Calculated properties

Mg4GeSi (P4/mmm, No. 123) by DFT-r2SCAN => energy above hull 0.0 meV/atom, cohesive energy 2.84 eV/atom, density 2.57 g/cm³
C15H12Br2O (Cc, No. 9) by r2SCAN+rVV10 => electron mass (at 3° from the normal to the bc plane) 1.6 m_e, electron mass (at 3° from c) 15 m_e, electron mass (along b) 17 m_e